First-principles data

Within r2SCAN+U, tetragonal Fe₄O₅ (iron oxide) [I4/m, No. 87] is found to have a magnetic moment of 0.00 μB/formula unit.